First-principles data

Cu2CdSiSe2S2 in C2, no. 5 was studied in a thermal average over PBEsol's bands (fitted to HSE06's), where its electron conductivity effective mass (HSE06) equals 0.194 mₑ.